[r²SCAN] La4Ni3Os [No. 25]: bulk modulus = 53 GPa
[HSE06] Ti5Fe4Sb4 [R3m]: calculated E_g = 0.00 eV
[HSE06+D3] GaPSe4 [P-42c], at 1.5 GPa (remark: without LO-TO splitting): highest optical phonon frequency at Γ = 471 cm⁻¹
[r2SCAN+rVV10] I-42d ZnSnAs2(110) on P31c Ge3N4(10-10): interface separation energy = 1.43 J/m^2, shortest interfacial contact distance = 1.86 angstrom, interfacial dipole energy = -0.27 eV
[HSE06+BSE] BaSeP2O8 [No. 12]: lowest direct exciton binding energy = 0.838 eV, lowest optically allowed excitonic transition energy = 3.726 eV, 589 nm refractive index with excitonic contributions included = 1.983
[r²SCAN] ZrSnTe3 [No. 70]: formation energy per atom = -0.71 eV atom⁻¹
[fully quasi-harmonic phonons in HSE06 (with r2SCAN's k-mesh correction)] Na7BiMg2HgTeO12 [No. 3]: HSE06 fully quasi-harmonic mean linear CTE at 300 K = 18.0 ×10⁻⁶ K⁻¹
[r2SCAN+rVV10] SnBi3Sb4 [Amm2]: formation energy per atom = 0.01 eV atom⁻¹
[r²SCAN] MoMnIr2 [No. 123]: L* (CIELAB colour) = 84, CIE a* = 0.00, b* (CIELAB color) = -1, CIE 1976 a,b chroma = 1
[r²SCAN] Ba2Cu3RhF12 [No. 166]: local magnetic moment on Cu = 0.53 μ_B
[r²SCAN] CoNi5Ti [No. 107]: electronic density of states near the Fermi level (within about 0.2 eV) = 1.108 states/eV per atom, near-E_F spin polarization = -54.55 %, largest atomic spin magnetic moment = 2.017 μ_B
[r²SCAN] Mg3Rh4Sn4 [Immm]: principal EFG component V_zz at the Sn site = -19.1 ×10²¹ V/m², quadrupole asymmetry parameter for tin = 0.45